Simulation summary

## alpha-Na₃SbS₄, element: Na, temperature: 600, vacancies: 2
PET-MAD corrected by r²SCAN, by classical dynamics results
remark: from a line fitted to a curved Arrhenius plot
activation energy of sodium self-diffusion with 2% vacancies on the sodium sublattice from molecular dynamics with a DFT-corrected interatomic potential: 0.16 eV